{"compound": "m-hafnium oxide", "system": "interstitial N atom neighboring an interstitial N atom", "method": "HSE", "remark": "N_i can rearrange into a lower defect", "binding energy of the complex for Fermi energy at mid-gap (energy released on pairing) [eV]": 2.63, "binding energy of the complex for neutral pair from neutral constituents (energy released on pairing) [eV]": 3.18}